DFT (r2SCAN) run on Sc2RuCu [P4/mmm] finished: Sc-site Vzz = 0.68 ×10²¹ V/m², asymmetry parameter of the electric field gradient at Sc = 0.00, Sc quadrupolar coupling magnitude = 3.61 MHz, highest NQR transition frequency for Sc = 0.773 MHz, Ru-site Vzz = 6.15 ×10²¹ V/m², asymmetry parameter of the electric field gradient at Ru = 0.00
r²SCAN+rVV10 run on Bi2Se2S [Immm, #71] finished: Bi-site Vzz = 11.2 ×10²¹ V/m², asymmetry parameter of the electric field gradient at Bi = 0.04, Bi quadrupolar coupling magnitude = 115 MHz, highest NQR transition frequency for Bi = 19.1 MHz, Se-site Vzz = 13.4 ×10²¹ V/m², asymmetry parameter of the electric field gradient at Se = 0.14
DFT (r2SCAN) run on Zn3Sn2O7 [Cmc21] finished: Sn-site Vzz = 6.54 ×10²¹ V/m², asymmetry parameter of the electric field gradient at Sn = 0.74
DFT (r2SCAN) run on SrPb2OsO6 [P2_1/c, #14] finished: Sr-site Vzz = -8.11 ×10²¹ V/m², asymmetry parameter of the electric field gradient at Sr = 0.42, Sr quadrupolar coupling magnitude = 59.8 MHz, highest NQR transition frequency for Sr = 9.82 MHz, asymmetry parameter of the electric field gradient at Pb = 0.96
DFT (r2SCAN) run on aragonite-type lanthanum orthoborate finished: La-site Vzz = -5.44 ×10²¹ V/m², asymmetry parameter of the electric field gradient at La = 0.56, La quadrupolar coupling magnitude = 27.1 MHz, highest NQR transition frequency for La = 5.61 MHz, B-site Vzz = 2.70 ×10²¹ V/m², asymmetry parameter of the electric field gradient at B = 0.04
r²SCAN+rVV10 run on Cs3Pb2NpS6 [C2/m, #12] finished: Pb-site Vzz = 1.41 ×10²¹ V/m², asymmetry parameter of the electric field gradient at Pb = 0.69
DFT (r2SCAN) run on Na3LaTb2S6 [C2/m, #12] finished: La-site Vzz = 5.59 ×10²¹ V/m², asymmetry parameter of the electric field gradient at La = 0.11, La quadrupolar coupling magnitude = 27.8 MHz, highest NQR transition frequency for La = 5.96 MHz
DFT (r2SCAN) run on EuNi2Ge2 [I4/mmm, #139] finished: Eu-site Vzz = -3.22 ×10²¹ V/m², asymmetry parameter of the electric field gradient at Eu = 0.04, Eu quadrupolar coupling magnitude = 70.3 MHz, highest NQR transition frequency for Eu = 21.1 MHz, Ni-site Vzz = 0.05 ×10²¹ V/m², asymmetry parameter of the electric field gradient at Ni = 0.23
r²SCAN+rVV10 run on Rb3Ac3NpSe8 [R-3m, #166] finished: Rb-site Vzz = -3.40 ×10²¹ V/m², asymmetry parameter of the electric field gradient at Rb = 0.06, Rb quadrupolar coupling magnitude = 11.0 MHz, highest NQR transition frequency for Rb = 5.48 MHz, Ac-site Vzz = 15.7 ×10²¹ V/m², asymmetry parameter of the electric field gradient at Ac = 0.35
DFT (r2SCAN) run on PdAu6In [Amm2, #38] finished: Pd-site Vzz = 4.20 ×10²¹ V/m², Pd quadrupolar coupling magnitude = 67.1 MHz, highest NQR transition frequency for Pd = 20.1 MHz, In-site Vzz = -4.02 ×10²¹ V/m², asymmetry parameter of the electric field gradient at In = 0.24
DFT (r2SCAN) run on Pd3Cu3Al2 [Pmmm] finished: Al-site Vzz = 0.53 ×10²¹ V/m², asymmetry parameter of the electric field gradient at Al = 0.42, Al quadrupolar coupling magnitude = 1.87 MHz, highest NQR transition frequency for Al = 0.543 MHz
r²SCAN+U run on NiPtO4 [I4_1md, #109] finished: Ni-site Vzz = 1.28 ×10²¹ V/m², asymmetry parameter of the electric field gradient at Ni = 0.97, Ni quadrupolar coupling magnitude = 5.03 MHz, highest NQR transition frequency for Ni = 2.88 MHz
DFT (r2SCAN) run on Ag4Zn4Ga [I4/mmm, #139] finished: Ag-site Vzz = 1.74 ×10²¹ V/m², asymmetry parameter of the electric field gradient at Ag = 0.90, Zn-site Vzz = 0.48 ×10²¹ V/m², asymmetry parameter of the electric field gradient at Zn = 0.05, Zn quadrupolar coupling magnitude = 1.41 MHz, highest NQR transition frequency for Zn = 0.423 MHz
DFT (r2SCAN) run on Ba(SeH)F [Amm2] finished: Ba-site Vzz = 15.4 ×10²¹ V/m², asymmetry parameter of the electric field gradient at Ba = 0.20, Ba quadrupolar coupling magnitude = 87.8 MHz, highest NQR transition frequency for Ba = 44.2 MHz, H-site Vzz = 1.71 ×10²¹ V/m², asymmetry parameter of the electric field gradient at H = 0.00
r²SCAN+rVV10 run on C11H17ClPd [P-1] finished: Cl-site Vzz = 8.04 ×10²¹ V/m², asymmetry parameter of the electric field gradient at Cl = 0.99, Cl quadrupolar coupling magnitude = 15.9 MHz, highest NQR transition frequency for Cl = 9.15 MHz
DFT (r2SCAN) run on Pb2Ac2O7 [Fd-3m, #227] finished: Pb-site Vzz = 15.2 ×10²¹ V/m², asymmetry parameter of the electric field gradient at Pb = 0.00, Ac-site Vzz = -28.0 ×10²¹ V/m², asymmetry parameter of the electric field gradient at Ac = 0.00
r²SCAN+rVV10 run on SrGeSe3 [C2/m, #12] finished: Sr-site Vzz = 3.89 ×10²¹ V/m², asymmetry parameter of the electric field gradient at Sr = 0.00, Sr quadrupolar coupling magnitude = 28.7 MHz, highest NQR transition frequency for Sr = 4.78 MHz, Ge-site Vzz = -6.31 ×10²¹ V/m², asymmetry parameter of the electric field gradient at Ge = 0.93
DFT (r2SCAN) run on SrAu2In4 [Cmmm] finished: Sr-site Vzz = 4.07 ×10²¹ V/m², asymmetry parameter of the electric field gradient at Sr = 0.17, Sr quadrupolar coupling magnitude = 30.0 MHz, highest NQR transition frequency for Sr = 4.99 MHz
r²SCAN+rVV10 run on C4H4CuN4O6 [Pmna] finished: Cu-site Vzz = -7.46 ×10²¹ V/m², asymmetry parameter of the electric field gradient at Cu = 0.79, Cu quadrupolar coupling magnitude = 39.7 MHz, highest NQR transition frequency for Cu = 21.8 MHz, C-site Vzz = 3.21 ×10²¹ V/m², asymmetry parameter of the electric field gradient at C = 0.93
DFT (r2SCAN) run on Nb2Ru5GaB2 [P4/mbm, #127] finished: Nb-site Vzz = 4.07 ×10²¹ V/m², asymmetry parameter of the electric field gradient at Nb = 0.07, Nb quadrupolar coupling magnitude = 31.5 MHz, highest NQR transition frequency for Nb = 5.25 MHz, Ga-site Vzz = 2.95 ×10²¹ V/m², asymmetry parameter of the electric field gradient at Ga = 0.00
r²SCAN+rVV10 run on ReH2Cl6 [C2/c, #15] finished: Re-site Vzz = 8.88 ×10²¹ V/m², asymmetry parameter of the electric field gradient at Re = 0.05, Re quadrupolar coupling magnitude = 416 MHz, highest NQR transition frequency for Re = 125 MHz, H-site Vzz = 2.20 ×10²¹ V/m², asymmetry parameter of the electric field gradient at H = 0.01
DFT (r2SCAN) run on LiAc2PdO6 [P21/c] finished: Li-site Vzz = 0.06 ×10²¹ V/m², asymmetry parameter of the electric field gradient at Li = 0.64, Li quadrupolar coupling magnitude = 0.061 MHz, highest NQR transition frequency for Li = 0.032 MHz, Ac-site Vzz = -12.4 ×10²¹ V/m², asymmetry parameter of the electric field gradient at Ac = 0.31
DFT (r2SCAN) run on Sc2Co2Ga3 [C2/m, #12] finished: Sc-site Vzz = -2.83 ×10²¹ V/m², asymmetry parameter of the electric field gradient at Sc = 0.27, Sc quadrupolar coupling magnitude = 15.0 MHz, highest NQR transition frequency for Sc = 3.20 MHz, Co-site Vzz = 2.92 ×10²¹ V/m², asymmetry parameter of the electric field gradient at Co = 0.90
r²SCAN+U+rVV10 run on WO3N2H4 [P3_221, #154] finished: W-site Vzz = 18.5 ×10²¹ V/m², asymmetry parameter of the electric field gradient at W = 0.44, N-site Vzz = 8.84 ×10²¹ V/m², asymmetry parameter of the electric field gradient at N = 0.87, N quadrupolar coupling magnitude = 4.37 MHz, highest NQR transition frequency for N = 4.23 MHz